{"formula": "(100) Fe1 Ge2 Nb1 surface", "sg": "P4/nmm, no. 129", "case": "t_film = 5.4 Å", "xc": "PBEsol+DMFT", "coefficient of the T-linear term in the electronic heat capacity [mJ/(mol K²)]": 51.80}